## InGaS3 (P61)
HSE06 results
cell volume V: 727.8 Å³
number of formula units Z: 6
volume per atom: 24.26 Å³

## CdSbCl (P21/m)
optB88-vdW results
cell volume V: 181.2 Å³
number of formula units Z: 2
volume per atom: 30.20 Å³

## C1 Ge7 (P-43m, #215)
PBEsol results
cell volume V: 158.7 Å³
number of formula units Z: 1

## Cd1 Cl1 Ga1 S2 (P2/m, #10)
MACE-MPA-0 (machine-learned potential) results
cell volume V (5 atoms): 121.6 Å³

## Bi1 O4 Ta1 (Cmc21, #36)
r²SCANh results
cell volume V: 331.0 Å³
number of formula units Z: 4
volume per atom: 13.79 Å³

## Cr1 Nb3 (P63/mmc, #194)
SevenNet-l3i5 (machine-learned potential) results
cell volume V: 409.2 Å³
number of atoms in the cell: 24

## Li1 Nb8 O10 (I41/amd, #141)
r²SCAN results
cell volume V (Z = 4): 940.9 Å³

## zinc-blende SiSn
PBEsol results
cell volume V: 215.7 Å³
number of formula units Z: 4
volume per atom: 26.96 Å³

## C6H10Cl4N4Sn (P-1, #2)
r²SCAN+D3(BJ) results
cell volume V (25 atoms): 336.1 Å³

## ZrTiN2 (P4/mmm)
PBE results
cell volume V: 44.13 Å³
number of atoms in the cell: 4

## Cl2 Hg1 S1 Sb2 Se1 (Cm, #8)
LDA results
remark: doubtful: it relaxed to a cell whose proportions differ from the given one's by over 8%
cell volume V: 354.4 Å³
number of formula units Z: 2
volume per atom: 25.32 Å³

## Au1 F6 Fe1 (R-3, #148)
r²SCAN results
cell volume V (hexagonal axes): 327.2 Å³
number of formula units Z: 3
volume per atom: 13.64 Å³